Calculated properties

Compound; Symmetry; Case; Theory; Remark; Result
GdHBr2; P6_3/mmc; -; r2SCAN+rVV10; -; formation energy -1.74 eV per atom
AgVO3·H2O; Pnma; interstitial H (H_i), under the most favorable growth conditions for the defect; r2SCAN+rVV10 with HSE06 band edges; -; formation energy with Fermi level in mid gap 0.26 eV
Rh4MgLa2Sb3; P-4m2; -; r2SCAN meta-GGA; -; "wavelength (dip in reflectance) 570 nm; reflectance (dip in reflectance) 46 %"
Hg2SSe; R3m; R3m ordering, 12% unlike pairs; Stillinger-Weber (force field); -; volume 26.6 Å³ per atom
Sr4GaTaO8; Cmmm; -; r2SCAN meta-GGA; -; "nearest neighbours (Ta–O) 1.96 Å; nearest neighbours (Ga–O) 1.98 Å; nearest neighbours (Sr–O) 2.43 Å"
ZnCo2Nb; Fm-3m; biaxially strained by +1.2% in the (001) plane; r2SCAN meta-GGA; -; net magnetic moment 0.27 μB per atom
ZnMg2Ca2; R-3m; -; r2SCAN meta-GGA; -; "field gradient Vzz (Ca) 0.97 ×10²¹ V/m²; field gradient's asymmetry (Ca) 0.00; quadrupole coupling size (Ca) 0.961 MHz; highest NQR line (Ca) 0.206 MHz; field gradient Vzz (Mg) 0.23 ×10²¹ V/m²; field gradient's asymmetry (Mg) 0.00"
Ba2NdSbO6; R-3; Si on Sb's site; r2SCAN with HSE06 band edges; further charges may be stable; "unpaired electrons (charge 0) 1; unpaired electrons (charge -1) 0.00"
Ca2Rh4AgSb3; P-4m2; -; r2SCAN meta-GGA; -; "field gradient Vzz (Ca) 1.29 ×10²¹ V/m²; field gradient's asymmetry (Ca) 0.13; quadrupole coupling size (Ca) 1.28 MHz; highest NQR line (Ca) 0.273 MHz; field gradient Vzz (Ag) 0.55 ×10²¹ V/m²; field gradient's asymmetry (Ag) 0.00"
BiZrSrNaO6; F-43m; -; WC; -; calculated smallest direct gap 1.087 eV
Ti2La2SiO9 (31-2) surface; C2/m; -; r2SCAN meta-GGA; -; surface energy 1.09 J/m²
HfK2H6 (10-10) surface; P-62m; slab thickness = 16.3 Å; revTPSS; -; surface ionization energy 4.14 eV